Simulation summary

| crystal | theory | remark | result |
|---|---|---|---|
| Ir3La on top of amorphous zirconia | r²SCAN | a learned potential made the glass | electrode work function (WF) after interface cleavage 2.680 eV; unrelaxed work of separation 3.032 J/m2 |
| crystalline Mo3TiN4 on top of amorphous alumina | r²SCAN | a learned potential made the glass | electrode work function (WF) after interface cleavage 3.443 eV; unrelaxed work of separation 1.458 J/m2 |
| largely disordered Zr3Cr on top of amorphous hafnium oxide, interfacial oxygen 4.5 nm⁻² | r²SCAN | a learned potential made the glass | electrode work function (WF) after interface cleavage 3.730 eV |
| crystalline Nb3ZrN4 on top of amorphous alumina | r²SCAN | a learned potential made the glass | electrode work function (WF) after interface cleavage 4.688 eV; unrelaxed work of separation 0.906 J/m2 |
| largely disordered Tl3Mo on top of amorphous hafnium oxide, interfacial oxygen 2 nm⁻² | r²SCAN | a learned potential made the glass | electrode work function (WF) after interface cleavage 3.986 eV; unrelaxed work of separation 1.417 J/m2 |
| GaRu on top of amorphous hafnium oxide | r²SCAN | a learned potential made the glass | electrode work function (WF) after interface cleavage 4.321 eV; unrelaxed work of separation 1.189 J/m2 |
| crystalline NbTiN2 on top of amorphous alumina, interfacial oxygen 7 nm⁻² | r²SCAN | a learned potential made the glass | electrode work function (WF) after interface cleavage 6.196 eV |
| crystalline Nb3ZrN4 on amorphous HfO2 with 7 O/nm² between them | r²SCAN | a learned potential made the glass | electrode work function (WF) after interface cleavage 5.753 eV |
| Sc3Zn on top of amorphous zirconia | r²SCAN | a learned potential made the glass | electrode work function (WF) after interface cleavage 3.15 eV; unrelaxed work of separation 4.74 J/m2 |